Simulation summary

[PET-OMat-S (machine-learned potential)] cubic Pd₇Ti (No. 225): polycrystalline longitudinal elastic wave velocity vl = 4.709 km s⁻¹, transverse sound velocity vt of the polycrystalline aggregate = 2.271 km s⁻¹, Debye temperature ΘD from the average sound velocity = 306.6 K
[PBEsol] orthorhombic ordered Co₂Hf₀.₅Zr₀.₅Ge₂ (No. 65): polycrystalline longitudinal elastic wave velocity vl = 5.600 km s⁻¹, transverse sound velocity vt of the polycrystalline aggregate = 3.004 km s⁻¹, Debye temperature ΘD from the average sound velocity = 413.4 K
[PET-MAD-S 1.6 (machine-learned potential)] Ba3MgN (Pm-3m): polycrystalline longitudinal elastic wave velocity vl = 3.550 km s⁻¹, transverse sound velocity vt of the polycrystalline aggregate = 2.022 km s⁻¹, Debye temperature ΘD from the average sound velocity = 204.2 K
[PBEsol] Y2CoGe3 (Cm): polycrystalline longitudinal elastic wave velocity vl = 4.896 km s⁻¹, transverse sound velocity vt of the polycrystalline aggregate = 2.732 km s⁻¹, Debye temperature ΘD from the average sound velocity = 342.2 K